Computed values

Formula; Symmetry; Functional; Result
Ga₃NiSr₄; Pmm2; r2SCAN meta-GGA; "elastic stiffness constant C11 75.9 GPa; elastic stiffness constant C12 19.5 GPa; elastic stiffness constant C13 19.2 GPa; elastic stiffness constant C22 49.8 GPa; elastic stiffness constant C23 28.1 GPa; elastic stiffness constant C33 34.9 GPa"
gadolinium pyrogermanate (Gd₂Ge₂O₇); C2/m; r2SCAN meta-GGA; elastic stiffness constant C46 23.3 GPa
MnNbNi₄; C2/m; r2SCAN meta-GGA; "elastic stiffness constant C11 301 GPa; elastic stiffness constant C12 156 GPa; elastic stiffness constant C13 119 GPa; elastic stiffness constant C22 263 GPa; elastic stiffness constant C23 192 GPa; elastic stiffness constant C33 246 GPa"
INbO₂; Pnma; r2SCAN+rVV10; "elastic stiffness constant C44 35.4 GPa; elastic stiffness constant C55 13.5 GPa; elastic stiffness constant C66 17.2 GPa"
Sc2ZrIr3; P4/mmm; r2SCAN meta-GGA; "elastic stiffness constant C11 285 GPa; elastic stiffness constant C12 107 GPa; elastic stiffness constant C13 138 GPa; elastic stiffness constant C33 273 GPa; elastic stiffness constant C44 77.6 GPa; elastic stiffness constant C66 72.5 GPa"
Li3PaSe4; P2/c; r2SCAN meta-GGA; elastic stiffness constant C46 -3.2 GPa
Cl₁₆Ti₇; P2₁/c; r2SCAN+U; "elastic stiffness constant C44 12.2 GPa; elastic stiffness constant C55 13.1 GPa; elastic stiffness constant C66 8.4 GPa; elastic stiffness constant C15 -1.1 GPa; elastic stiffness constant C25 -1.5 GPa; elastic stiffness constant C35 -4.0 GPa"
InMg₁₂Sn₃; P4/mmm; r2SCAN meta-GGA; "elastic stiffness constant C11 87.7 GPa; elastic stiffness constant C12 28.1 GPa; elastic stiffness constant C13 26.4 GPa; elastic stiffness constant C33 89.4 GPa; elastic stiffness constant C44 23.9 GPa; elastic stiffness constant C66 25.1 GPa"